{"formula": "ZnSb₄(NH₃)₆S₇", "sg": "P-1", "xc": "r²SCAN+rVV10", "energy above hull [meV/atom]": 0.0, "cohesive energy [eV/atom]": 3.33, "density [g/cm³]": 2.95, "formation energy with spin-orbit coupling [eV/atom]": -0.402}
{"formula": "Rb2ErPuTe4", "sg": "P2/m", "xc": "r²SCAN+rVV10", "remark": "4f levels left out", "energy above hull [meV/atom]": 1, "density [g/cm³]": 6.08, "net moment without 4f moments [μB per formula unit]": 0.00}
{"formula": "NaHoCr₂O₈", "sg": "I-4m2", "xc": "r²SCAN", "remark": "4f levels left out", "energy above hull [meV/atom]": 0.0, "density [g/cm³]": 4.47}
{"formula": "Pa3Sb4", "sg": "I-43d", "xc": "r²SCAN+rVV10", "energy above hull [meV/atom]": 0.0, "cohesive energy [eV/atom]": 5.19, "density [g/cm³]": 10.21, "formation energy with spin-orbit coupling [eV/atom]": -0.677}
{"formula": "Na₂Cu₂PoO₆", "sg": "C2/m", "xc": "r²SCAN", "energy above hull [meV/atom]": 49, "cohesive energy [eV/atom]": 3.74, "density [g/cm³]": 5.51, "formation energy with spin-orbit coupling [eV/atom]": -1.026}
{"formula": "BaZnCo2F8", "sg": "P-1", "xc": "r²SCAN+U", "energy above hull [meV/atom]": 105, "density [g/cm³]": 4.58}
{"formula": "Pd₂Se₃", "sg": "Pmmn", "xc": "r²SCAN+rVV10", "energy above hull [meV/atom]": 35, "cohesive energy [eV/atom]": 3.71, "density [g/cm³]": 6.31}
{"formula": "ZnAu₂F₈", "sg": "C2/m", "xc": "r²SCAN+rVV10", "energy above hull [meV/atom]": 19, "cohesive energy [eV/atom]": 3.07, "density [g/cm³]": 6.87, "formation energy with spin-orbit coupling [eV/atom]": -1.595}
{"formula": "copper(II) selenite (CuSeO₃)", "sg": "P2₁/c", "xc": "r²SCAN", "energy above hull [meV/atom]": 0.0, "cohesive energy [eV/atom]": 3.78, "density [g/cm³]": 4.68}
{"formula": "Sr2TcO4", "sg": "I4/mmm", "xc": "r²SCAN", "energy above hull [meV/atom]": 0.0, "cohesive energy [eV/atom]": 5.65, "density [g/cm³]": 5.73}
{"formula": "WMo2Te6", "sg": "P-6m2", "xc": "r²SCAN+rVV10", "energy above hull [meV/atom]": 22, "cohesive energy [eV/atom]": 4.16, "density [g/cm³]": 7.93, "formation energy with spin-orbit coupling [eV/atom]": -0.205}
{"formula": "C4H5N9Zn", "sg": "P21/c", "xc": "r²SCAN+rVV10", "energy above hull [meV/atom]": 242, "cohesive energy [eV/atom]": 4.55, "density [g/cm³]": 1.97}
{"formula": "NaLi₃GeO₄", "sg": "I4₁/a", "xc": "r²SCAN", "energy above hull [meV/atom]": 0.0, "cohesive energy [eV/atom]": 4.42, "density [g/cm³]": 3.10}
{"formula": "BaMg₃(CO₃)₄", "sg": "R32", "xc": "r²SCAN", "energy above hull [meV/atom]": 36, "cohesive energy [eV/atom]": 5.82, "density [g/cm³]": 3.43}
{"formula": "C₆N₃S₂F₄", "sg": "C2/c", "xc": "r²SCAN+rVV10", "energy above hull [meV/atom]": 305, "cohesive energy [eV/atom]": 5.07, "density [g/cm³]": 2.23}
{"formula": "C2H4N3O4PZn", "sg": "Pca21", "xc": "r²SCAN+rVV10", "energy above hull [meV/atom]": 133, "cohesive energy [eV/atom]": 4.66, "density [g/cm³]": 2.45}
{"formula": "SrMnNpO₅", "sg": "P-1", "xc": "r²SCAN+U", "energy above hull [meV/atom]": 85, "density [g/cm³]": 6.28}
{"formula": "YCu₃Rh₄O₁₂", "sg": "Im-3", "xc": "r²SCAN", "energy above hull [meV/atom]": 26, "cohesive energy [eV/atom]": 4.83, "density [g/cm³]": 7.23}
{"formula": "LaAcO₂Se", "sg": "I4mm", "xc": "r²SCAN", "energy above hull [meV/atom]": 7, "cohesive energy [eV/atom]": 6.51, "density [g/cm³]": 7.28, "formation energy with spin-orbit coupling [eV/atom]": -3.372}
{"formula": "Li₂BeTiO₄", "sg": "I-4", "xc": "r²SCAN", "energy above hull [meV/atom]": 80, "cohesive energy [eV/atom]": 5.69, "density [g/cm³]": 2.88}
{"formula": "LiCo₂O₄", "sg": "P2/m", "xc": "r²SCAN+U", "energy above hull [meV/atom]": 49, "density [g/cm³]": 4.83}
{"formula": "K₂CeSc₂S₆", "sg": "C2/m", "xc": "r²SCAN+rVV10", "energy above hull [meV/atom]": 33, "cohesive energy [eV/atom]": 5.04, "density [g/cm³]": 2.92}
{"formula": "CsRbOs2O8", "sg": "C2/m", "xc": "r²SCAN+rVV10", "energy above hull [meV/atom]": 85, "cohesive energy [eV/atom]": 4.80, "density [g/cm³]": 4.09, "formation energy with spin-orbit coupling [eV/atom]": -1.332}
{"formula": "NpBr4Cl2", "sg": "P-1", "xc": "r²SCAN+rVV10", "energy above hull [meV/atom]": 71, "cohesive energy [eV/atom]": 3.20, "density [g/cm³]": 4.68, "formation energy with spin-orbit coupling [eV/atom]": -1.313}